Simulation summary

SrPt₂ZnIn intermetallic (I4̄m2) / r2SCAN / electric field gradient (EFG) V_zz at strontium nuclei: 6.77 ×10²¹ V/m² / asymmetry parameter of the electric field gradient at Sr: 0.00 / Sr quadrupolar coupling magnitude: 49.9 MHz / highest nuclear quadrupole resonance frequency of strontium: 8.32 MHz / electric field gradient (EFG) V_zz at zinc nuclei: 0.81 ×10²¹ V/m² / asymmetry parameter of the electric field gradient at Zn: 0.00
Ba₆PtAu₂Zn intermetallic (R3) / r2SCAN / electric field gradient (EFG) V_zz at zinc nuclei: 0.96 ×10²¹ V/m² / asymmetry parameter of the electric field gradient at Zn: 0.00 / Zn quadrupolar coupling magnitude: 2.84 MHz / highest nuclear quadrupole resonance frequency of zinc: 0.851 MHz
francium niobium fluoride (Fr₂NbF₆) (C2/m) / r2SCAN / electric field gradient (EFG) V_zz at francium nuclei: -4.13 ×10²¹ V/m² / asymmetry parameter of the electric field gradient at Fr: 0.60 / electric field gradient (EFG) V_zz at niobium nuclei: 13.6 ×10²¹ V/m² / asymmetry parameter of the electric field gradient at Nb: 0.57 / Nb quadrupolar coupling magnitude: 105 MHz / highest nuclear quadrupole resonance frequency of niobium: 17.0 MHz
Ba₂SrSbN (P4/mmm) / r²SCAN+rVV10 / electric field gradient (EFG) V_zz at nitrogen nuclei: 1.57 ×10²¹ V/m² / asymmetry parameter of the electric field gradient at N: 0.00 / N quadrupolar coupling magnitude: 0.774 MHz / highest nuclear quadrupole resonance frequency of nitrogen: 0.581 MHz
LaY2Au6 (Immm) / r2SCAN / electric field gradient (EFG) V_zz at lanthanum nuclei: -4.49 ×10²¹ V/m² / La quadrupolar coupling magnitude: 22.4 MHz / highest nuclear quadrupole resonance frequency of lanthanum: 4.75 MHz / electric field gradient (EFG) V_zz at yttrium nuclei: 1.94 ×10²¹ V/m² / asymmetry parameter of the electric field gradient at Y: 0.29
Mg3Ag2Al4 (C2/m) / r2SCAN / electric field gradient (EFG) V_zz at silver nuclei: 2.64 ×10²¹ V/m² / asymmetry parameter of the electric field gradient at Ag: 0.71
BaPdZnSn₂ intermetallic (I4̄m2) / r2SCAN / electric field gradient (EFG) V_zz at tin nuclei: 11.3 ×10²¹ V/m² / asymmetry parameter of the electric field gradient at Sn: 0.16
francium potassium niobium telluride (Fr₂KNbTe₄) (I4̄2m) / r²SCAN+rVV10 / electric field gradient (EFG) V_zz at niobium nuclei: -0.21 ×10²¹ V/m² / asymmetry parameter of the electric field gradient at Nb: 0.00 / Nb quadrupolar coupling magnitude: 1.63 MHz / highest nuclear quadrupole resonance frequency of niobium: 0.272 MHz / electric field gradient (EFG) V_zz at tellurium nuclei: 3.67 ×10²¹ V/m² / asymmetry parameter of the electric field gradient at Te: 0.41
tantalum manganese gallium carbide (TaMnGaC) (P6₃mc) / r2SCAN / electric field gradient (EFG) V_zz at tantalum nuclei: 12.1 ×10²¹ V/m² / asymmetry parameter of the electric field gradient at Ta: 0.00 / Ta quadrupolar coupling magnitude: 924 MHz / highest nuclear quadrupole resonance frequency of tantalum: 198 MHz / electric field gradient (EFG) V_zz at manganese nuclei: 0.41 ×10²¹ V/m² / asymmetry parameter of the electric field gradient at Mn: 0.00
BaGa₂O₃S (Imm2) / r2SCAN / electric field gradient (EFG) V_zz at gallium nuclei: 5.09 ×10²¹ V/m² / asymmetry parameter of the electric field gradient at Ga: 0.85 / Ga quadrupolar coupling magnitude: 21.1 MHz / highest nuclear quadrupole resonance frequency of gallium: 11.7 MHz / electric field gradient (EFG) V_zz at sulfur nuclei: -8.76 ×10²¹ V/m² / asymmetry parameter of the electric field gradient at S: 0.79
Zr₃Ni intermetallic (Pnma) / r2SCAN / electric field gradient (EFG) V_zz at nickel nuclei: 6.81 ×10²¹ V/m² / asymmetry parameter of the electric field gradient at Ni: 0.04 / Ni quadrupolar coupling magnitude: 26.7 MHz / highest nuclear quadrupole resonance frequency of nickel: 13.3 MHz
copper hafnium fluoride (CuHf₂F₁₁) (C2/c) / r2SCAN / electric field gradient (EFG) V_zz at copper nuclei: -1.27 ×10²¹ V/m² / asymmetry parameter of the electric field gradient at Cu: 0.94 / Cu quadrupolar coupling magnitude: 6.74 MHz / highest nuclear quadrupole resonance frequency of copper: 3.84 MHz / electric field gradient (EFG) V_zz at hafnium nuclei: -17.3 ×10²¹ V/m² / asymmetry parameter of the electric field gradient at Hf: 0.24
lanthanum rhodium palladium germanide (LaRhPdGe₂) (P4/nmm) / r2SCAN / electric field gradient (EFG) V_zz at palladium nuclei: -0.92 ×10²¹ V/m² / asymmetry parameter of the electric field gradient at Pd: 0.00 / Pd quadrupolar coupling magnitude: 14.7 MHz / highest nuclear quadrupole resonance frequency of palladium: 4.42 MHz
yttrium cobalt palladium oxide (Y₂CoPdO₆) (P2₁/c) / r²SCAN+U / electric field gradient (EFG) V_zz at yttrium nuclei: -8.14 ×10²¹ V/m² / asymmetry parameter of the electric field gradient at Y: 0.43 / electric field gradient (EFG) V_zz at cobalt nuclei: 9.35 ×10²¹ V/m² / asymmetry parameter of the electric field gradient at Co: 0.64 / Co quadrupolar coupling magnitude: 95.0 MHz / highest nuclear quadrupole resonance frequency of cobalt: 19.5 MHz
manganese rhodium gallium germanide (Mn₂Rh₄GaGe) (R3̄m) / r2SCAN / electric field gradient (EFG) V_zz at manganese nuclei: 0.12 ×10²¹ V/m² / asymmetry parameter of the electric field gradient at Mn: 0.00 / Mn quadrupolar coupling magnitude: 0.954 MHz / highest nuclear quadrupole resonance frequency of manganese: 0.286 MHz / electric field gradient (EFG) V_zz at gallium nuclei: 0.12 ×10²¹ V/m² / asymmetry parameter of the electric field gradient at Ga: 0.00
Ba₂Co₂Ge₂N (P1̄) / r2SCAN / electric field gradient (EFG) V_zz at barium nuclei: 5.93 ×10²¹ V/m² / asymmetry parameter of the electric field gradient at Ba: 0.85 / Ba quadrupolar coupling magnitude: 33.8 MHz / highest nuclear quadrupole resonance frequency of barium: 18.8 MHz / electric field gradient (EFG) V_zz at cobalt nuclei: 5.45 ×10²¹ V/m² / asymmetry parameter of the electric field gradient at Co: 0.50